Computed values

BaGe(AsO4)2 (C2/m) by DFT-r2SCAN → √⟨u²⟩ per Cartesian component for Ba at 0 K 0.041 Å, √⟨u²⟩ per Cartesian component for Ge at 0 K 0.035 Å, √⟨u²⟩ per Cartesian component for As at 0 K 0.034 Å, √⟨u²⟩ per Cartesian component for O at 0 K 0.059 Å
VBa4N4 (P-1) by DFT-r2SCAN → elastic constant C44 21.3 GPa, elastic constant C55 29.3 GPa, elastic constant C66 20.0 GPa, elastic constant C14 -6.4 GPa, elastic constant C15 2.5 GPa, elastic constant C16 -3.9 GPa
Mg4SrBaAs4 (C2/m) by WC (remark: doubtful) → electron band mass 0.33 m_e
AuSn4(110) (Ccce) on top of CuI(10-10) (P63mc) by r2SCAN+rVV10 → shortest interatomic distance across the interface 2.57 Å, interfacial dipole -0.530 eV
FeEuCsO3 (Cmcm) by r2SCAN+U → spin polarisation of the current 100 %
NpY2Tl3S6 (C2/m) by r2SCAN+rVV10 → Tl 6s PDOS per atom integrated over occupied states 1.9, VBM-referenced center of mass of the occupied Tl 6s partial DOS -4.94 eV, Tl 6p PDOS per atom integrated over occupied states 0.9, Y 4d PDOS per atom integrated over occupied states 1.7, Np 6d PDOS per atom integrated over occupied states 1.9, Np 5f PDOS per atom integrated over occupied states 4.2
Ni4LaB (P6/mmm) by DFT-r2SCAN → elastic constant C11 251 GPa, elastic constant C12 106 GPa, elastic constant C13 101 GPa, elastic constant C33 276 GPa, elastic constant C44 63.7 GPa
TbK3F6(10-2) slab (P21/c) by DFT-r2SCAN → surface energy σ 0.33 J/m2
BaIr0.5Rh0.5In2 (Cmcm), random solid solution by DFT-r2SCAN → mixing enthalpy 0.9 meV atom⁻¹, Ω (regular solution model) 0.014 eV per shared site, mass per unit volume 8.14 g/cm3, relative volume deviation from Vegard's law 0.1 %
TiSe2 (titanium(IV) selenide) (P21/c) by DFT-PBEsol → formation energy -0.99 eV per atom
CdHgTeS (R3m), negative charge carriers (e⁻) by HSE06 + spin-orbit coupling → peak relaxation-time-normalized power factor at 900 K with S at least 100 μV K⁻¹ in absolute value 4.5 ×10¹⁰ W/(m K² s)
titanium(IV) oxide(H) by DFT-PBEsol (remark: doubtful) → direction-averaged hole mass mh (harmonic mean) 1.867 m_e; vs observed: TiO2 (anatase, I41/amd): hole mass = 0.8 m_e
Ta3Zn2Bi3O14 (R-3m) by r2SCAN shifted to the HSE06 gap → long-wavelength limit of the optical refractive index n∞ 2.35, high-frequency dielectric constant 5.54, refractive index at 589 nm 2.45, long-wavelength Δn 0.081, birefringence at 589 nm 0.099, νd 19
Hf5ZrIn6 (Immm) by DFT-r2SCAN → closest Hf–Hf contact distance 3.10 Å, closest In–In contact distance 3.10 Å, first-neighbor distance r(Hf–Zr) 3.12 Å
Co2Mn2V2GeSi (P-4m2) by DFT-r2SCAN → formation energy -0.28 eV per atom
IrLaCaSr2 (P4/mmm), Ni on the Ir site (NiIr), 1 of 6 replaced by r2SCAN+rVV10 → density of states N(E) averaged over approximately EF ± 0.4 eV 0.774 states/eV per atom